According to PBE+D3(BJ), Cd2SeTe [P3m1] has a unit cell volume (4 atoms) of 127.5 Å³. According to r2SCAN meta-GGA, RuAs4 [P-1] has a conventional cell volume of 285.8 Å³, a number of atoms in the cell of 15 and a volume per atom of 19.05 Å³. At the PET-OMat-S (machine-learned potential) level, marcasite-type osmium diphosphide shows a conventional cell volume (6 atoms) of 89.72 Å³. According to RPBE, cadmium thiogallate (CdGa2S4) has a volume of the conventional unit cell of 347.5 Å³, a number of atoms in the cell of 14 and a volume per atom of 24.82 Å³. According to r2SCAN meta-GGA, InCuGa2O4 [P-6m2] has a unit cell volume (Z = 1) of 94.65 Å³ and a volume per atom of 11.83 Å³. At the GGA-PBE level, LiBiS2 [I41/amd] shows a conventional cell volume of 350.6 Å³ and a number of formula units Z of 4. According to GGA-PBEsol, NbMn4P2 [P42/mnm] has a unit-cell volume of 161.3 Å³ and a number of formula units Z of 2. According to GGA-PBEsol, HfMoO5 [Pm] has a unit cell volume of 94.21 Å³ and a number of atoms in the cell of 7. According to HISS, Rb3LuCl6 [R-3] has a volume of the conventional unit cell (hexagonal axes, Z = 3) of 1050 Å³ and a volume per atom of 35.01 Å³. At the PET-OMat-S (machine-learned potential) level, Sr2AlAu [Amm2] shows a unit cell volume of 255.7 Å³ and a number of formula units Z of 2. According to r2SCAN meta-GGA, MnAlSn [P4/nmm] has a unit cell volume (6 atoms) of 109.9 Å³. At the GFN1-xTB (tight binding) level, InGaAs2 [P3m1] shows a unit cell volume of 201.7 Å³ and a number of atoms in the cell of 8.